DFT-r2SCAN run on Th2SiN4 (P21/m) finished: volume = 15.3 Å³/atom
DFT-r2SCAN run on ScSn2NbO6 (#160) finished: volume = 13.9 Å³/atom